Formula	Space group	Functional	Result
monoclinic TiSiO4	P2/c, no. 13	r2SCAN	volume of the unit cell 106.8 Å³; number of formula units Z 2
cubic Li8TeO3	Pm-3m, no. 221	PET-MAD-S 1.6 (machine-learned potential)	cell volume 137.8 Å³; number of formula units Z 1